Calculated properties

Within DFT (PBEsol), HfVS2Se2 in C2/m (remark: doubtful: it includes the strain energy of another functional's geometry) is found to have a formation energy of -1.12 eV per atom.
YAu4Zn2 in I4/mmm was studied in DFT (r2SCAN), where its formation energy equals -0.55 eV per atom.
Within DFT (r2SCAN), RuPt4NiSi4 in Amm2 is found to have a formation energy of -0.58 eV per atom.
Co3Ga2 in P4/mmm was studied in PET-OMat-S (machine-learned potential), where its formation energy equals -0.18 eV per atom.
Within PET-MAD-S 1.6 (machine-learned potential), RhAl3 in P63/mmc is found to have a formation energy of -0.71 eV per atom.
Pt2AgCu4 in R3m was studied in SevenNet-0 (machine-learned potential), where its formation energy equals -0.03 eV per atom.
Within DFT (r2SCAN), V6CS2 in C2/m is found to have a formation energy of -0.68 eV per atom.
Rb6AmO6 in R-3 was studied in DFT (r2SCAN), where its formation energy equals -1.73 eV per atom.
Within DFT (r2SCAN), CsInSb3As in Pnma is found to have a formation energy of -0.38 eV per atom.
TlAsO3 in P-31c was studied in r²SCAN+rVV10, where its formation energy equals -1.29 eV per atom.
Within r²SCAN+SOC, Ag7In in Fmmm is found to have a formation energy of -0.03 eV per atom.
Cs4Cu6S5 in P31m was studied in r²SCAN+rVV10, where its formation energy equals -0.74 eV per atom.
Within DFT (r2SCAN), Zr2Pd3Pt3 in Pmmm is found to have a formation energy of -0.99 eV per atom.
NaTl3Be2Cl8 in P-3m1 was studied in r²SCAN+rVV10, where its formation energy equals -1.58 eV per atom.
Within DFT (LDA), Na3SeO4F in I4/mcm is found to have a formation energy of -1.71 eV per atom.
Sr2Rh4InSn3 in P-4m2 was studied in DFT (r2SCAN), where its formation energy equals -0.66 eV per atom.
GeH2SI2 in Cmc21 was studied in r²SCAN+rVV10, where its formation energy equals -0.18 eV per atom.
Within DFT (r2SCAN), Ti2Ni2GaBi in I-42d is found to have a formation energy of -0.47 eV per atom.
Sn4SeS3 in Pm was studied in r²SCAN+rVV10, where its formation energy equals -0.51 eV per atom.
Within PET-MAD-S 1.6 (machine-learned potential), Pd3Cu in I4/mmm is found to have a formation energy of -0.07 eV per atom.
AlSbSe4 in C2/m was studied in r²SCAN+rVV10, where its formation energy equals -0.47 eV per atom.
Within DFT (r2SCAN), CuAgBe4 in F-43m is found to have a formation energy of -0.04 eV per atom.
Y12Hf15N28 in R-3m was studied in DFT (PBEsol), where its formation energy equals -1.89 eV per atom.
AcOAt in P4/nmm was studied in r²SCAN+rVV10, where its formation energy equals -2.97 eV per atom.
Cs2AgSbCl6 double perovskite was studied in RPBE, where its formation energy equals -1.28 eV per atom.
Pt2Sc2O7 in Fd-3m was studied in DFT (r2SCAN), where its formation energy equals -2.15 eV per atom.
Within DFT (r2SCAN), CsCrO2 in Fd-3m is found to have a formation energy of -1.85 eV per atom.
Within DFT (PBE), chalcostibite CuSbS2 is found to have a formation energy of -0.25 eV per atom. Experimentally, it has a formation enthalpy of -119 kJ/mol, or -0.308 eV/atom (298 K, EMF).
Na3Sb3O6(AsO4)2 in P21/c was studied in DFT (r2SCAN), where its formation energy equals -1.65 eV per atom.
CeNiC2 in Amm2 was studied in vdW-DF-cx, where its formation energy equals -0.28 eV per atom.
Within PET-OMat-S (machine-learned potential), TaIrCu4 in F-43m is found to have a formation energy of -0.12 eV per atom.
Mg2Ag2Ga2Se3S3 in P1 was studied in optB86b-vdW, where its formation energy equals -0.78 eV per atom.